ScMo5 [Cmmm] by HSE06 -> unit-cell volume 192.2 Å³, number of formula units Z 2, volume per atom 16.01 Å³